DFT results

Task: estimate the r2SCAN meta-GGA result for MgRuSi2 in Cmcm.
Answer: ε1 at 633 nm 13 and absorptive part ε2 of the complex permittivity for 633 nm light 14